Calculated properties

We ran r2SCAN+rVV10 on a (1 0 0)-oriented Sc10O6Se9 surface in No. 12 and found that its surface energy γ is 0.92 J/m².